Calculated properties

- BaPt5 in P6/mmm: PBEsol+SOC ρa(300 K) 30 micro-ohm cm, resistivity ρc at T = 300 K 21 micro-ohm cm
- Zr5SiSb3 in P63/mcm: PBEsol+SOC ρa(300 K) 73 micro-ohm cm, resistivity ρc at T = 300 K 40 micro-ohm cm
- hcp osmium: PBEsol+SOC ρa(300 K) 9.0 micro-ohm cm, resistivity ρc at T = 300 K 6.0 micro-ohm cm [experiment: resistivity = 9.1 μΩ cm (hcp, polycrystal, 295 K), resistivity = 9.09 μΩ cm (hcp, 295 K)]
- Sc4SeS3 in Cmmm: r²SCAN ρa(300 K) 61 micro-ohm cm, resistivity ρb at T = 300 K 42 micro-ohm cm, resistivity ρc at T = 300 K 34 micro-ohm cm